DFT results

Calculations on SrPt3B (space group P4mm) with DFT (PBEsol) yield a conventional cell volume (5 atoms) of 80.78 Å³. Calculations on Ta2Si (space group I4/mcm) with DFT (r2SCAN) yield a conventional cell volume (12 atoms) of 192.1 Å³ and a volume per atom of 16.01 Å³. Calculations on La2YbS4 (space group I-42d) with DFT (r2SCAN) yield a conventional cell volume of 649.3 Å³, a number of atoms in the cell of 28 and a volume per atom of 23.19 Å³. Calculations on CrFe5Tl2 (space group I4/mmm) with PET-OMat-S (machine-learned potential) yield a conventional cell volume of 236.5 Å³ and a number of atoms in the cell of 16. With r2SCAN+rVV10, we obtain for CsPd3Bi2 (space group R-3m) a conventional cell volume (hexagonal axes) of 503.8 Å³, a number of formula units Z of 3 and a volume per atom of 27.99 Å³. With SevenNet-0 (machine-learned potential), we obtain for WGeSi (space group I4mm) a conventional cell volume of 87.01 Å³, a number of atoms in the cell of 6 and a volume per atom of 14.50 Å³. Calculations on CaTi6O13 (space group P-1) with DFT (r2SCAN) yield a conventional cell volume (Z = 1) of 256.2 Å³ and a volume per atom of 12.81 Å³. With PET-OMat-S (machine-learned potential), we obtain for CdHgZn3S3Te2 (space group Cm) a conventional cell volume of 519.9 Å³, a number of atoms in the cell of 20 and a volume per atom of 26.00 Å³. With r2SCANh, we obtain for VO2F (space group P1) a conventional cell volume (Z = 6) of 268.3 Å³. Calculations on Pb3SnS2Te2 (space group Cm) with DFT (PBEsol) yield a conventional cell volume of 461.1 Å³ and a number of atoms in the cell of 16. With PET-OMat-S (machine-learned potential), we obtain for AgBiS2 (space group R-3m) a conventional cell volume (hexagonal axes) of 270.8 Å³ and a number of atoms in the cell of 12. Calculations on Li2HfO3 (space group C2/c) with DFT (r2SCAN) yield a conventional cell volume (24 atoms) of 238.3 Å³. Calculations on GaBiO4 (space group Cmmm) with hybrid DFT (HSE06) yield a conventional cell volume of 139.5 Å³ and a number of formula units Z of 2. With BEEF-vdW, we obtain for GaAlBi2 (space group Pmm2) a conventional cell volume of 411.7 Å³, a number of formula units Z of 3 and a volume per atom of 34.31 Å³. With DFT (r2SCAN), we obtain for cubic perovskite YAlO3 a conventional cell volume (Z = 1) of 49.87 Å³. With DFT (LDA), we obtain for Sb (space group Pm-3m) a conventional cell volume (1 atom) of 29.00 Å³ and a volume per atom of 29.00 Å³.